Compound  Symmetry  Theory  Result
UAl  Pmma  DFT-r2SCAN  ΔE_hull 7 meV per atom; energy of cohesion 4.73 eV atom⁻¹; DOS at the Fermi level 1.14 per eV per atom; band value of the electronic specific heat coefficient 5.38 mJ/(mol K²); ρ 11.94 g/cc; formation enthalpy with spin-orbit coupling -0.195 eV atom⁻¹
Mg2Cu2Zn  Immm  DFT-r2SCAN  ΔE_hull 65 meV per atom; energy of cohesion 2.64 eV atom⁻¹; DOS at the Fermi level 0.34 per eV per atom; band value of the electronic specific heat coefficient 4.05 mJ/(mol K²); ρ 5.04 g/cc
Ni4RhPt7  P-1  DFT-r2SCAN  ΔE_hull 37 meV per atom; energy of cohesion 5.40 eV atom⁻¹; DOS at the Fermi level 0.87 per eV per atom; band value of the electronic specific heat coefficient 24.6 mJ/(mol K²); ρ 16.99 g/cc; formation enthalpy with spin-orbit coupling -0.071 eV atom⁻¹
Cr3Mn3P2  C2  DFT-r2SCAN  ΔE_hull 52 meV per atom; energy of cohesion 3.70 eV atom⁻¹; DOS at the Fermi level 0.57 per eV per atom; band value of the electronic specific heat coefficient 10.80 mJ/(mol K²); ρ 5.98 g/cc
Ba2ScTaSe6  R-3m  r2SCAN+rVV10  ΔE_hull 64 meV per atom; energy of cohesion 5.05 eV atom⁻¹; DOS at the Fermi level 0.018 per eV per atom; band value of the electronic specific heat coefficient 0.4 mJ/(mol K²); ρ 5.90 g/cc; formation enthalpy with spin-orbit coupling -1.731 eV atom⁻¹
Sr3Ag3Al8  Immm  DFT-r2SCAN  ΔE_hull 53 meV per atom; energy of cohesion 3.30 eV atom⁻¹; DOS at the Fermi level 0.33 per eV per atom; band value of the electronic specific heat coefficient 10.8 mJ/(mol K²); ρ 4.38 g/cc
Ba7Ru4O15Cl2  R-3m  DFT-r2SCAN  ΔE_hull 0.0 meV per atom; energy of cohesion 5.31 eV atom⁻¹; DOS at the Fermi level 0.08 per eV per atom; band value of the electronic specific heat coefficient 5.3 mJ/(mol K²); ρ 5.51 g/cc
Y4Ga3  R-3  DFT-r2SCAN  ΔE_hull 136 meV per atom; energy of cohesion 4.12 eV atom⁻¹; DOS at the Fermi level 0.65 per eV per atom; band value of the electronic specific heat coefficient 10.64 mJ/(mol K²); ρ 5.54 g/cc